In1 Nb3 Ru4 (R$\bar{3}$m) by r2SCAN+D3(BJ)-ATM → volume of the conventional unit cell (hexagonal axes) 378.2 Å³, number of formula units Z 3
Cd2 Se3 Sn2 Te1 (Pmmm) by PBE → volume of the conventional unit cell 215.6 Å³, number of atoms in the cell 8, volume per atom 26.95 Å³
MgNiIn5 (P4/mmm) by r2SCAN → volume of the conventional unit cell 154.3 Å³, number of formula units Z 1, volume per atom 22.04 Å³
B3 Rb1 S5 (P1) by HSE06 → volume of the conventional unit cell 202.9 Å³, number of formula units Z 1, volume per atom 22.54 Å³
Pb2 Se2 Sn1 Te1 (Immm) by LDA → volume of the conventional unit cell (Z = 2) 337.9 Å³
Hf2 Ir6 Sc3 Ta1 (Cmmm) by r2SCAN → volume of the conventional unit cell 403.9 Å³, number of formula units Z 2
Na1 O2 Pb1 (P4/mmm) by PBE → volume of the conventional unit cell 57.05 Å³, number of formula units Z 1
hexagonal ReB2 (P63/mmc) by PET-OMAD-S (machine-learned potential) → volume of the conventional unit cell (Z = 2) 53.81 Å³